[PET-MAD-S 1.6 (machine-learned potential)] YNiIn (space group P-62m): unit cell volume (Z = 3) = 180.2 Å³
[r2SCAN] strontium orthogermanate (space group P2_1/c): unit cell volume (Z = 4) = 417.2 Å³
[r2SCAN] CuAlGeS4 (space group I-4): unit cell volume (14 atoms) = 285.7 Å³
[r2SCAN+rVV10] FrHI4 (space group P-1): unit-cell volume = 491.9 Å³, number of formula units Z = 2, volume per atom = 40.99 Å³
[r2SCAN+rVV10] PtNi3 (space group R-3m): volume of the conventional unit cell (hexagonal axes, 12 atoms) = 141.2 Å³, volume per atom = 11.76 Å³
[vdW-DF-cx] B20 ruthenium monosilicide: conventional cell volume (Z = 4) = 105.2 Å³
[r2SCAN+rVV10] TlPb2Se6 (space group I4/mcm): volume of the conventional unit cell = 987.5 Å³, number of formula units Z = 4
[r2SCAN] Cs2Se3 (space group Cmc21): unit cell volume = 782.4 Å³, number of atoms in the cell = 20